First-principles data

## C16H8Cl2Cu2N4O2 (P-1)
r2SCAN+rVV10 results
copper electric field gradient (Vzz): 6.47 ×10²¹ V/m²
asymmetry parameter η of the Cu EFG tensor: 0.85
absolute value of the nuclear quadrupole coupling constant of copper: 34.4 MHz
maximum copper nuclear quadrupole resonance (NQR) frequency: 19.2 MHz
oxygen electric field gradient (Vzz): -16.7 ×10²¹ V/m²
asymmetry parameter η of the O EFG tensor: 0.02

## Ti3GeO8 (C222), at T = 300 K
r2SCAN results
lattice thermal conductivity (kL): 12 W/m·K
lattice thermal conductivity κl in the absence of isotopic disorder: 12 W/m·K
lattice thermal conductivity at a grain size of 100 nm: 7.6 W/m·K
thermal diffusivity α (lattice only): 4.3 mm²/s
isochoric volumetric heat capacity: 2.69 MJ/(m³ K)
heat-capacity-weighted anharmonic linewidth-to-frequency ratio in percent: 2.6

## SnPbMg2Se2Te2 (P3m1), 2/2 superlattice
r2SCAN0 results
calculated bandgap energy: 2.1 eV

## a-Si₃₀.₄Sr₈.₁La₄.₃O₂₁.₂N₃₆.₁
r2SCAN+rVV10 results
remark: a learned potential made the glass; this method failed its lab check; its conductivities tend to be low
κAF at 600 K: 0.993 W/m·K

## inverse spinel Mg2TiO4 (Imma)
r2SCAN results
remark: has imaginary modes
frequency of the most unstable phonon mode: -37 cm⁻¹
high-frequency edge of the phonon DOS: 802 cm⁻¹
ωLO,max at Γ: 802 cm⁻¹

## Ruddlesden-Popper Ba2SnO4 (I4/mmm)
r2SCAN results
Pugh's ratio B/G: 1.96
longitudinal speed of sound: 5.29 km s⁻¹
transverse wave speed cT: 2.91 km s⁻¹
mean sound velocity vm: 3.25 km s⁻¹
Debye characteristic temperature: 380 K
lower limit of lattice thermal conductivity: 0.96 W/m·K

## pyrite-type SnO2(111) surface (Pa-3), terminated by 3 O over Sn4O2
r2SCAN results
γ_surf: 1.3 J/m²

## ordered SnS0.5Se0.5Te (P3m1), +2% biaxial strain in (0001), no Poisson relaxation
rVV10 results
remark: doubtful: it relaxed to a cell whose proportions differ from the given one's by over 8%; without LO-TO splitting
top zone-centre optical mode: 217 cm⁻¹

## NpPuI6 (C2/c)
r2SCAN+rVV10 results
saturation magnetization: 0.29 T

## MgCoTe3 (P21)
r2SCAN+rVV10 results
mass density: 5.72 g cm⁻³
ΔE vs. competing phases: 113 meV atom⁻¹
atomization energy per atom: 3.28 eV atom⁻¹
total DOS at the Fermi energy: 0.18 per eV per atom

## K2TlUSe4 (P2/m)
HSE06 results
calculated minimum direct band gap: 1.27 eV

## Sr2VMoO6 (I4/mmm)
r2SCAN+U results
mass density: 5.68 g cm⁻³